Calculated properties

DFT (LDA) run on NaLi2GaI4 (No. 139) finished: E_form = -1.3 eV atom⁻¹
PET-MAD-S 1.6 (machine-learned potential) run on Hf2MoTiN2 (Amm2) finished: E_form = -1.2 eV atom⁻¹
mBEEF run on Mg3Pb4S3Se4 (No. 160) (remark: doubtful: it includes the strain energy of another functional's geometry) finished: E_form = -0.9 eV atom⁻¹
r2SCAN+rVV10 run on La3NiGa10 (No. 47) finished: E_form = -0.7 eV atom⁻¹
r2SCAN+rVV10 run on MgIn2Se2S2 (No. 166) finished: E_form = -1.0 eV atom⁻¹
r2SCAN+rVV10 run on Y2Ag2Ga3 (No. 12) finished: E_form = -0.5 eV atom⁻¹
DFT (r2SCAN) run on AcRhPuO6 (No. 149) finished: E_form = -2.5 eV atom⁻¹
DFT-PBEsol run on Ti5Cu3Co2 (No. 156) finished: E_form = 0.1 eV atom⁻¹
r2SCAN+rVV10 run on La4AsSe3 (Pm-3m) finished: E_form = -2.2 eV atom⁻¹
hybrid DFT (HSE06) run on PtCu2Al4 (No. 65) finished: E_form = -0.5 eV atom⁻¹
DFT-PBEsol run on ZrAuMg4 (No. 191) finished: E_form = -0.1 eV atom⁻¹
DFT-PBEsol run on LiCu3 (No. 221) finished: E_form = 0.0 eV atom⁻¹